DFT results

When tetragonal ZnLiPS4 (I-4) (at a temperature of 600 K) is calculated with r²SCAN, the lattice thermal conductivity is 2.2 W/(m·K), the phonon thermal conductivity of the isotopically pure crystal is 2.2 W/(m·K), the polycrystalline lattice thermal conductivity (100 nm grain size) is 1.6 W/(m·K), the thermal diffusivity α (lattice only) is 1.2 mm²/s, the CV is 1.85 MJ/(m³ K) and the anharmonic phonon line width in % of frequency (heat-capacity-weighted average) is 4.8.
We ran r²SCAN+rVV10 on monoclinic Sn3Fr2Te5 (C2/m) and found that its EFG tensor eigenvalue Vzz for Fr is -10.6 ×10²¹ V/m² and its ηQ(Fr) is 0.49.
We ran r²SCAN+rVV10 shifted to the HSE06 gap on trigonal ScCeI6 (P-31m) and found that its ordinary refractive index at 589 nm is 2.06 and its refractive index along the c axis at 589 nm is 2.24.
We ran r²SCAN on LaRhSi3 (I4mm) and found that its phonon cutoff energy is 49 meV.
When I-42d CdSnP2 (100) on top of P-4m2 AlInAs2 (001) [zincblende (100)], coincidence cell 3 is calculated with r²SCAN+rVV10 (remark: not checked against measurements), the VBO (CdSnP2 relative to AlInAs2) is -0.12 eV and the CBO (CdSnP2 relative to AlInAs2) is -0.42 eV.
We ran GGA-PBEsol on a (110)-oriented surface of tetragonal Cr3V5 (P4/mmm) (d_slab = 10.2 Å) and found that its density of states N(E) averaged over approximately EF ± 0.2 eV is 1.060 states/eV per atom.
When cubic YBa3 (Fm-3m) is calculated with r²SCAN, the heat of formation is 0.2 eV/atom.
When monoclinic Ba3NBr3 (C2/m) is calculated with r²SCAN+rVV10, the V/N is 35 Å³ per atom.